First-principles data

We ran PET-OMat-S (machine-learned potential) on tetragonal rutile vanadium(IV) oxide (remark: doubtful: it relaxed to a cell whose proportions differ from the given one's by over 8%) and found that its unit-cell volume (6 atoms) is 61.83 Å³ and its volume per atom is 10.30 Å³. We ran PET-OMat-S (machine-learned potential) on AgCu3Al2 [P3m1] and found that its unit-cell volume is 84.53 Å³ and its number of atoms in the cell is 6.